formula	space group	functional	TCR at 300 K [% per K]	resistivity ρ at T = 77 K [μΩ·cm]	resistivity of a 8 nm nanowire along the most favorable of the three axes at 300 K [μΩ·cm]	current-weighted average electron MFP ⟨ℓ⟩ at 300 K [nm]	τ_Drude (300 K) [fs]	electron thermal conductivity ke at 300 K (WF law) [W m-1 K-1]
famatinite-type Cu3SbSe4	-	r2SCAN	0.35	14	120	8.2	20	9.8
Rh2Cu3Zn3	Pmmm	r2SCAN	0.36	1.2	21	20	25	110